First-principles data

Q: What does r²SCAN give for Lu3Ni7B2 [P63/mmc]?
A: The optical dielectric constant (real part, 633 nm) is -5.3 and the imaginary dielectric function ε$_{2}$(633 nm) is 23.

Task: estimate the r²SCAN result for SrCuAuGe$_{2}$ [I$\bar{4}$m2, #119].
Answer: optical dielectric constant (real part, 633 nm) 4.3 and imaginary dielectric function ε$_{2}$(633 nm) 8.0

Q: What does r²SCAN give for LaNi$_{3}$Ga$_{2}$ [P6/mmm, #191]?
A: The optical dielectric constant (real part, 633 nm) is -3.5 and the imaginary dielectric function ε$_{2}$(633 nm) is 12.

Q: What does r²SCAN give for RhAgZn4 [C2/m]?
A: The optical dielectric constant (real part, 633 nm) is -7.0 and the imaginary dielectric function ε$_{2}$(633 nm) is 14.

Q: What does r²SCAN give for Mg$_{2}$Pd$_{3}$P$_{2}$ [C2/m, #12]?
A: The optical dielectric constant (real part, 633 nm) is -0.70 and the imaginary dielectric function ε$_{2}$(633 nm) is 14.

Q: What does r²SCAN give for Zr$_{4}$C$_{3}$Sb [P6$_{3}$/mmc, #194]?
A: The optical dielectric constant (real part, 633 nm) is -2.8 and the imaginary dielectric function ε$_{2}$(633 nm) is 15.

Q: What does r²SCAN give for Rh$_{4}$Zn$_{3}$Ge [P4/mmm, #123]?
A: The optical dielectric constant (real part, 633 nm) is 2.5 and the imaginary dielectric function ε$_{2}$(633 nm) is 18.

Task: estimate the r²SCAN result for Mg$_{3}$Pd$_{2}$Ga$_{4}$ [C2/m, #12].
Answer: optical dielectric constant (real part, 633 nm) -8.4 and imaginary dielectric function ε$_{2}$(633 nm) 24

Task: estimate the r²SCAN result for Sm-type holmium.
Answer: optical dielectric constant (real part, 633 nm) -2.1 and imaginary dielectric function ε$_{2}$(633 nm) 20

Task: estimate the r²SCAN result for BaAg$_{2}$Ga$_{5}$ [Immm, #71].
Answer: optical dielectric constant (real part, 633 nm) -11 and imaginary dielectric function ε$_{2}$(633 nm) 24

Task: estimate the r²SCAN result for La$_{4}$AuC [C2/c, #15].
Answer: optical dielectric constant (real part, 633 nm) -3.5 and imaginary dielectric function ε$_{2}$(633 nm) 15

Task: estimate the r²SCAN result for ordered Hf$_{0.5}$Ti$_{0.5}$Ge$_{2}$ [Amm2, #38].
Answer: optical dielectric constant (real part, 633 nm) 9.8 and imaginary dielectric function ε$_{2}$(633 nm) 29

Task: estimate the r2SCAN+rVV10 result for Fr$_{2}$TlAuCl$_{6}$ [Fm$\bar{3}$m, #225].
Answer: optical dielectric constant (real part, 633 nm) -1.5 and imaginary dielectric function ε$_{2}$(633 nm) 4.3

Q: What does r²SCAN give for Ca3Zn3Ga8 [Immm]?
A: The optical dielectric constant (real part, 633 nm) is -0.72 and the imaginary dielectric function ε$_{2}$(633 nm) is 32.

Q: What does r²SCAN give for VMn6Ge [P4/mmm]?
A: The optical dielectric constant (real part, 633 nm) is 2.6 and the imaginary dielectric function ε$_{2}$(633 nm) is 16.

Q: What does r²SCAN give for La8IrIn2 [C2/m]?
A: The optical dielectric constant (real part, 633 nm) is -4.9 and the imaginary dielectric function ε$_{2}$(633 nm) is 24.

Q: What does r²SCAN give for Ca$_{2}$Zn$_{5}$Ga$_{3}$ [Ibam, #72]?
A: The optical dielectric constant (real part, 633 nm) is -4.8 and the imaginary dielectric function ε$_{2}$(633 nm) is 14.

Task: estimate the r²SCAN result for Sr$_{4}$Au$_{3}$Al [Pmm2, #25].
Answer: optical dielectric constant (real part, 633 nm) -5.8 and imaginary dielectric function ε$_{2}$(633 nm) 7.1

Task: estimate the r²SCAN result for SrMg$_{4}$Rh$_{2}$ [P4$_{2}$/mnm, #136].
Answer: optical dielectric constant (real part, 633 nm) -9.2 and imaginary dielectric function ε$_{2}$(633 nm) 16

Q: What does r²SCAN give for V$_{2}$CoPd [P4/mmm, #123]?
A: The optical dielectric constant (real part, 633 nm) is -0.16 and the imaginary dielectric function ε$_{2}$(633 nm) is 31.

Q: What does r²SCAN give for LaMnPdSi$_{2}$ [I$\bar{4}$m2, #119]?
A: The optical dielectric constant (real part, 633 nm) is 7.7 and the imaginary dielectric function ε$_{2}$(633 nm) is 18.

Q: What does r²SCAN give for PrSn$_{3}$ [Pm$\bar{3}$m, #221]?
A: The optical dielectric constant (real part, 633 nm) is -19 and the imaginary dielectric function ε$_{2}$(633 nm) is 23.

Task: estimate the r²SCAN result for Y$_{3}$NiPd$_{2}$ [P4/mmm, #123].
Answer: optical dielectric constant (real part, 633 nm) -4.9 and imaginary dielectric function ε$_{2}$(633 nm) 9.6

Task: estimate the r²SCAN result for Au$_{5}$InTe [P4/mmm, #123].
Answer: optical dielectric constant (real part, 633 nm) -15 and imaginary dielectric function ε$_{2}$(633 nm) 15